DFT results

When rhombohedral TaReO6 (R3, rhombohedral) is calculated with r2SCAN, the M_tot is 0.00 μB per formula unit.
We ran r2SCAN+rVV10 on Sr(OH)2·H2O (Cm) and found that its total magnetic moment per formula unit is 0.00 μB.
When orthorhombic FeNi2 (Cmcm, orthorhombic) is calculated with r2SCAN, the total spin moment per formula unit is 4.4 μB.
When cubic Ni3Rh (Pm-3m, cubic) is calculated with optPBE-vdW, the magnetic moment is 2.60 μB/formula unit.
We ran PBEsol on cubic MnTe (Fm-3m, cubic) (remark: other calculations of this phase find no net moment) and found that its total spin moment is 4.23 μB per formula unit.
We ran r2SCAN on cubic YCu4Ag (F-43m, cubic) and found that its magnetic moment is 0.00 μB per formula unit.
When monoclinic Pb3CdRu4O14 (C2, monoclinic) is calculated with r2SCAN, the net magnetic moment is 0.00 μB/formula unit.
When orthorhombic MnRu (Imma, orthorhombic) is calculated with optB86b-vdW (remark: another spin order may be lower), the magnetic moment is 3.26 μB per formula unit.
When Mn3FePd4 (P2/m) is calculated with PBEsol (remark: another spin order may be lower), the total magnetization per formula unit is 16.18 Bohr magnetons.
We ran LAK on rhombohedral CoFe3 (R-3m, rhombohedral) and found that its total spin moment is 9.77 μB/formula unit.
When rhombohedral Mn2ZnAl6Sb6Te3 (R3, rhombohedral) is calculated with r2SCAN+rVV10, the total magnetic moment is 0.00 μB per formula unit.
When tetragonal W2CoSn (P4/nmm, tetragonal) is calculated with r2SCAN, the net moment is 1.50 μB/formula unit.
When cubic Ni2PbO4 (Fd-3m, cubic) is calculated with PBEsol (remark: another spin order may be lower), the total magnetization per formula unit is 2.04 Bohr magnetons.
When NbCu7 (Fm-3m) is calculated with r2SCAN, the magnetic moment is 1.90 μB per formula unit.
We ran PBEsol on monoclinic Hf2TaC2 (C2/c, monoclinic) and found that its total magnetic moment is 0.00 μB per formula unit.
We ran PBEsol+SOC on CoCuPd8 (Cmmm) (remark: another spin order may be lower) and found that its magnetic moment is 4.09 μB/formula unit.